HSE06 run on monoclinic Ga2O3, gallium-site silicon neighboring oxygen-site sulfur (remark: shallow levels aren't counted) finished: lowest stable charge = 1 e
HSE06 run on bixbyite In2O3 (Ia-3), indium-site vacancy neighboring indium-site tungsten (remark: shallow levels aren't counted) finished: lowest stable charge = 0 e
HSE06 run on anatase (TiO2), titanium-site magnesium neighboring titanium-site magnesium (remark: shallow levels aren't counted) finished: lowest stable charge = -4 e